According to DSH, NaBaAgSnS4 [I-4, #82] has a calculated smallest direct gap of 3.175 eV.